{"compound": "Ba2SrCu3O6", "space_group": "P4/mmm", "method": "r2SCAN+U", "field gradient Vzz (Ba) [×10²¹ V/m²]": 5.72, "field gradient's asymmetry (Ba)": 0.00, "quadrupole coupling size (Ba) [MHz]": 32.6, "highest NQR line (Ba) [MHz]": 16.3, "field gradient Vzz (Sr) [×10²¹ V/m²]": -7.26, "field gradient's asymmetry (Sr)": 0.00}
{"compound": "ordered ScSe0.8S0.2", "space_group": "I4/m", "method": "r²SCAN", "field gradient Vzz (Se) [×10²¹ V/m²]": 2.02, "field gradient's asymmetry (Se)": 0.12, "field gradient Vzz (S) [×10²¹ V/m²]": 2.55, "field gradient's asymmetry (S)": 0.00, "quadrupole coupling size (S) [MHz]": 4.28, "highest NQR line (S) [MHz]": 2.14}
{"compound": "Ti8C3N3S2", "space_group": "P-3m1", "method": "r²SCAN", "field gradient Vzz (S) [×10²¹ V/m²]": 3.42, "field gradient's asymmetry (S)": 0.00, "quadrupole coupling size (S) [MHz]": 5.74, "highest NQR line (S) [MHz]": 2.87}
{"compound": "CeUZn2Sb2O2", "space_group": "P4mm", "method": "r²SCAN", "field gradient Vzz (Zn) [×10²¹ V/m²]": -1.03, "field gradient's asymmetry (Zn)": 0.59, "quadrupole coupling size (Zn) [MHz]": 3.03, "highest NQR line (Zn) [MHz]": 0.857}
{"compound": "C7H3BaNO4", "space_group": "C2/c", "method": "r2SCAN+rVV10", "field gradient Vzz (Ba) [×10²¹ V/m²]": -9.75, "field gradient's asymmetry (Ba)": 0.54, "quadrupole coupling size (Ba) [MHz]": 55.6, "highest NQR line (Ba) [MHz]": 29.2, "field gradient Vzz (N) [×10²¹ V/m²]": -9.28, "field gradient's asymmetry (N)": 0.31}
{"compound": "niobium gallium carbide", "space_group": "R3m", "method": "r²SCAN", "field gradient Vzz (Ga) [×10²¹ V/m²]": -13.5, "field gradient's asymmetry (Ga)": 0.00, "quadrupole coupling size (Ga) [MHz]": 55.7, "highest NQR line (Ga) [MHz]": 27.9, "field gradient Vzz (C) [×10²¹ V/m²]": 0.18, "field gradient's asymmetry (C)": 0.00}
{"compound": "Ba2CaIr", "space_group": "Immm", "method": "r2SCAN+rVV10", "field gradient Vzz (Ba) [×10²¹ V/m²]": -2.49, "quadrupole coupling size (Ba) [MHz]": 14.2, "highest NQR line (Ba) [MHz]": 7.12, "field gradient Vzz (Ca) [×10²¹ V/m²]": -5.07, "field gradient's asymmetry (Ca)": 0.04}
{"compound": "Sr2CrWO6", "space_group": "I4/mmm", "method": "r2SCAN+U", "field gradient Vzz (Sr) [×10²¹ V/m²]": -1.73, "field gradient's asymmetry (Sr)": 0.00, "quadrupole coupling size (Sr) [MHz]": 12.8, "highest NQR line (Sr) [MHz]": 2.13, "field gradient Vzz (Cr) [×10²¹ V/m²]": 1.15, "field gradient's asymmetry (Cr)": 0.00}
{"compound": "Na2LiTaS4", "space_group": "P-42m", "method": "r2SCAN+rVV10", "field gradient Vzz (S) [×10²¹ V/m²]": -0.99, "field gradient's asymmetry (S)": 0.71, "quadrupole coupling size (S) [MHz]": 1.67, "highest NQR line (S) [MHz]": 0.901}
{"compound": "Ni2IrAu", "space_group": "P4/mmm", "method": "r²SCAN", "field gradient Vzz (Ni) [×10²¹ V/m²]": -0.81, "field gradient's asymmetry (Ni)": 0.00, "quadrupole coupling size (Ni) [MHz]": 3.18, "highest NQR line (Ni) [MHz]": 1.59}
{"compound": "Sr3PbH2", "space_group": "Cmcm", "method": "r2SCAN+rVV10", "field gradient Vzz (Pb) [×10²¹ V/m²]": -18.3, "field gradient's asymmetry (Pb)": 0.07, "field gradient Vzz (H) [×10²¹ V/m²]": -0.022, "field gradient's asymmetry (H)": 0.51, "quadrupole coupling size (H) [MHz]": 0.0015, "highest NQR line (H) [MHz]": 0.0014}
{"compound": "Ca2RhSnO6", "space_group": "P2_1/c", "method": "r²SCAN", "field gradient Vzz (Ca) [×10²¹ V/m²]": -2.54, "field gradient's asymmetry (Ca)": 0.06, "quadrupole coupling size (Ca) [MHz]": 2.51, "highest NQR line (Ca) [MHz]": 0.537, "field gradient Vzz (Rh) [×10²¹ V/m²]": -15.9, "field gradient's asymmetry (Rh)": 0.56}
{"compound": "C8H8Cl2CoN2S2", "space_group": "C2/c", "method": "r2SCAN+rVV10", "field gradient Vzz (Cl) [×10²¹ V/m²]": 8.15, "field gradient's asymmetry (Cl)": 0.25, "quadrupole coupling size (Cl) [MHz]": 16.1, "highest NQR line (Cl) [MHz]": 8.14}
{"compound": "ordered Hg0.5Cd0.5ReO4", "space_group": "C2/m", "method": "r2SCAN+rVV10", "field gradient Vzz (Cd) [×10²¹ V/m²]": 5.36, "field gradient's asymmetry (Cd)": 0.40, "quadrupole coupling size (Re) [MHz]": 24.8, "highest NQR line (Re) [MHz]": 6.61}
{"compound": "Y2RhIrGa2", "space_group": "Pmc2_1", "method": "r²SCAN", "field gradient Vzz (Rh) [×10²¹ V/m²]": 5.33, "field gradient's asymmetry (Rh)": 0.02}
{"compound": "ScZr4In5", "space_group": "P4/mmm", "method": "r²SCAN", "field gradient Vzz (Sc) [×10²¹ V/m²]": 1.05, "field gradient's asymmetry (Sc)": 0.00, "quadrupole coupling size (Sc) [MHz]": 5.59, "highest NQR line (Sc) [MHz]": 1.20}